First-principles data

Calculations on CoCr2O4 spinel(111) surface (outermost layer half a layer of Cr, subsurface Co) with r²SCAN+U yield an E_SS − E_V (filled surface states) of 0.42 eV, a depth of empty surface states below the conduction band minimum of 1.38 eV and a tensile surface stress τ averaged over in-plane directions of -0.7 N/m.
Calculations on In2 Mg1 O4(100) surface (P4_122, No. 91) (outermost layer half a layer of O, subsurface half a layer of In, half a layer of O and MgIn3O4) with r2SCAN meta-GGA yield an E_SS − E_V (filled surface states) of 0.96 eV and a tensile surface stress τ averaged over in-plane directions of -0.5 N/m.
Calculations on the (110) surface of AlN (Fm-3m) (ending in AlN over AlN) with r2SCAN meta-GGA yield an E_SS − E_V (filled surface states) of 0.78 eV, a depth of empty surface states below the conduction band minimum of 3.06 eV and a tensile surface stress τ averaged over in-plane directions of 1.1 N/m.
With r²SCAN+U, we obtain for Ga5 La3 Mn1 O14(10-10) surface (P321, No. 150) (outermost layer O, subsurface La) an E_SS − E_V (filled surface states) of 0.38 eV and a tensile surface stress τ averaged over in-plane directions of -0.5 N/m.
Calculations on C20H24N2O14Rb2(010) surface (P-1, No. 2) (outermost layer H, subsurface 2 H) with r²SCAN+rVV10 yield an E_SS − E_V (filled surface states) of 0.23 eV and a tensile surface stress τ averaged over in-plane directions of 0.0 N/m.
Calculations on Mo1 O6 Sr3(21-34) surface (R-3, No. 148) (outermost layer Sr, subsurface SrO6, Sr and 2 Mo) with r2SCAN meta-GGA yield an E_SS − E_V (filled surface states) of 0.94 eV and a tensile surface stress τ averaged over in-plane directions of 0.0 N/m.
Calculations on Ga6 O14 Sr5(101) surface (P2_1/c, No. 14) (outermost layer half a layer of O, subsurface half a layer of O and O) with r2SCAN meta-GGA yield an E_SS − E_V (filled surface states) of 0.33 eV, a depth of empty surface states below the conduction band minimum of 0.15 eV and a tensile surface stress τ averaged over in-plane directions of 0.1 N/m.
With r²SCAN+U, we obtain for O7 Sc2 V2(100) surface (P-1, No. 2) (outermost layer half a layer of O, subsurface O and V) an E_SS − E_V (filled surface states) of 0.31 eV and a tensile surface stress τ averaged over in-plane directions of 0.2 N/m.